First-principles data

Task: estimate the r2SCAN+rVV10 result for Cu2SbSe3 [C2/m, No. 12].
Answer: computed energy gap including spin-orbit interaction 0.00 eV